DFT results

Crystal, Symmetry, Case, Functional, Remark, Result
4H-carborundum, -, chlorine at the carbon position complexed with the nitrogen interstitial, hybrid DFT (HSE06), Cl_C–N_i(+2) is lower with its parts further apart, (+2/0) CTL above the VBM 1.32 eV; (+2/0) CTL below the CBM 1.82 eV
SrMgP3O2N5, P21/c, "vacant oxygen site, Wyck. 4e, frac. coords [0.28, 0.55, 0.45]", r2SCAN with HSE06 band edges, further charges may be stable, (+2/+1) CTL above the VBM 1.39 eV; (+2/+1) CTL below the CBM 4.22 eV; (+1/0) CTL above the VBM 1.42 eV; (+1/0) CTL below the CBM 4.20 eV
K2AuP, Cmcm, Ba on Au's site, hybrid DFT (HSE06), -, (+1/0) CTL above the VBM 1.46 eV; (+1/0) CTL below the CBM 0.04 eV
Cu3NbSe2S2, Cmm2, fluorine at the sulfur position, r2SCAN with HSE06 band edges, -, (+1/0) CTL above the VBM 1.49 eV; (+1/0) CTL below the CBM 0.83 eV; (0/−1) CTL above the VBM 2.22 eV; (0/−1) CTL below the CBM 0.10 eV